Calculated properties

Cs2PdHgI5Cl in Fmm2 | DFT (PBE) | unit-cell volume (Z = 4): 1717 Å³
SnPN3 in Amm2, no. 38 | PET-OMat-S (machine-learned potential) | unit cell volume (10 atoms): 140.6 Å³ | volume per atom: 14.06 Å³
Pd7Ge in Fm-3m | optPBE-vdW | conventional cell volume: 493.7 Å³ | number of formula units Z: 4
Ga2AlAsS3 in Cm, no. 8 | PBE0-1/3 | unit-cell volume: 315.6 Å³ | number of formula units Z: 2 | volume per atom: 22.55 Å³
Lu2BiZrO4 in P4/mmm, no. 123 | r2SCANh | unit-cell volume: 125.6 Å³ | number of formula units Z: 1
Cu8SiGe in P4/m, no. 83 | HSE06 hybrid DFT | unit cell volume: 122.7 Å³ | number of atoms in the cell: 10
DyCuGe in P63mc, no. 186 | r2SCAN+D4 | unit cell volume: 110.9 Å³ | number of formula units Z: 2 | volume per atom: 18.48 Å³
HfTa in P4/mmm, no. 123 | DFT (PBE) | volume of the conventional unit cell: 40.71 Å³ | number of formula units Z: 1
RbLiO in P4/nmm, no. 129 | r2SCAN+rVV10 | unit cell volume: 89.16 Å³ | number of formula units Z: 2
RbAlW2O8 in P-1, no. 2 | PBE0 | volume of the conventional unit cell: 177.4 Å³ | number of atoms in the cell: 12
Ni6TiSi2Ge2 in Amm2, no. 38 | DFT (PBEsol) | unit cell volume: 266.7 Å³ | number of formula units Z: 2 | volume per atom: 12.12 Å³
Pd5Te3 in P-43m, no. 215 | r2SCAN+rVV10 | cell volume V: 163.5 Å³ | number of atoms in the cell: 8
Ba2ZrSnO6 in Fm-3m, no. 225 | rigid-ion Morse (force field) | volume of the conventional unit cell: 575.8 Å³ | number of formula units Z: 4
LaBi2ScO6 in I4mm | r2SCAN+rVV10 | volume of the conventional unit cell (80 atoms): 1234 Å³ | volume per atom: 15.43 Å³
Cu5Ge in C2/m | BLYP | unit cell volume (Z = 2): 157.8 Å³
Mg3TeS2 in Cmc21, no. 36 | r2SCAN meta-GGA | volume of the unit cell (Z = 4): 620.6 Å³
InB5N4P2 in P3m1, no. 156 | PBE+D3(BJ) | cell volume V (12 atoms): 135.9 Å³
PdPtAl2 in P21, no. 4 | r2SCAN meta-GGA | unit-cell volume: 115.4 Å³ | number of atoms in the cell: 8
Zr6CoGa2 in P-62m | DFT (PBE) | volume of the conventional unit cell: 179.1 Å³ | number of atoms in the cell: 9
Tm6Ni2Ga in Immm, no. 71 | DFT (PBE) | unit cell volume: 842.4 Å³ | number of formula units Z: 4 | volume per atom: 23.40 Å³
K4Cu3F8 in I4/mmm, no. 139 | r2SCAN meta-GGA | cell volume V (Z = 2): 500.7 Å³ | volume per atom: 16.69 Å³
Cs2Ba2V3F12 in P-3, no. 147 | r2SCAN+rVV10 | conventional cell volume (Z = 1): 293.7 Å³
BiInS2 in P3m1, no. 156 | r2SCAN+rVV10 | unit cell volume: 117.5 Å³ | number of formula units Z: 1 | volume per atom: 29.38 Å³
TiVInC in P63mc, no. 186 | r2SCAN meta-GGA | volume of the conventional unit cell: 112.9 Å³ | number of formula units Z: 2